Simulation summary

HfTiIr6 (Fm-3m) was studied in HSE06, where its unit cell volume equals 468.9 Å³ and its number of atoms in the cell equals 32.
Within PET-MAD-S 1.6 (machine-learned potential), SiGe (I-4m2) is found to have a unit cell volume of 67.64 Å³ and a number of atoms in the cell of 4.
Within PBEsol, GePb6C6Sn (R3m) is found to have a unit cell volume (hexagonal axes) of 824.5 Å³, a number of atoms in the cell of 42 and a volume per atom of 19.63 Å³.
HfGeSi4N8 (Pm) was studied in MACE-MPA-0 (machine-learned potential), where its unit cell volume equals 166.5 Å³ and its number of formula units Z equals 1.
BaSrHfTiO6 (Pmm2) was studied in SevenNet-l3i5 (machine-learned potential), where its unit cell volume equals 137.6 Å³, its number of atoms in the cell equals 10 and its volume per atom equals 13.76 Å³.
Within r2SCAN, VCr2C2 (Cmcm) is found to have a unit cell volume (Z = 4) of 192.4 Å³ and a volume per atom of 9.620 Å³.
BaSrSn (Pnma) was studied in r2SCAN, where its unit cell volume (12 atoms) equals 498.6 Å³.
Within r2SCAN+rVV10, FeTaNb2Se10 (Pm) is found to have a unit cell volume of 309.3 Å³ and a number of formula units Z of 1.
Ba6MgZnO8 (R32) was studied in HSE06, where its unit cell volume (hexagonal axes) equals 897.1 Å³ and its number of formula units Z equals 3.
pyrochlore Dy2Sn2O7 was studied in r2SCAN, where its unit cell volume equals 1120 Å³ and its number of atoms in the cell equals 88.
Within LDA, MgZn4Se4Te (Cm) is found to have a unit cell volume of 473.4 Å³, a number of formula units Z of 2 and a volume per atom of 23.67 Å³.
Within r2SCAN, Sr2WO5 (Cmcm) is found to have a unit cell volume of 534.7 Å³, a number of formula units Z of 4 and a volume per atom of 16.71 Å³.
Within r2SCAN+rVV10, KNaSn2Sb2 (P3m1) is found to have a unit cell volume (6 atoms) of 201.2 Å³ and a volume per atom of 33.53 Å³.
HfTiGe2O8 (Imm2) was studied in HSE06, where its unit cell volume equals 248.3 Å³ and its number of formula units Z equals 2.
Within r2SCAN, Tm7Ta8AuC16 (P-1) is found to have a unit cell volume of 406.1 Å³ and a number of formula units Z of 1.
Within r2SCAN, Co4MnSe8 (F-43m) is found to have a unit cell volume of 1009 Å³ and a number of formula units Z of 4.